{"compound": "Al₄Ge₃ (aluminum germanide)", "space_group": "R-3m", "method": "the learned potential PET-MAD, at its own relaxed structure and not DFT's", "volume V after geometry optimisation with a machine-learned force field [Å3/atom]": 21.82, "ML-potential energy of formation for structures optimised with the same potential [eV per atom]": 0.070, "ML-potential decomposition energy (negative if stable, all structures relaxed with the same potential) [meV/atom]": 70}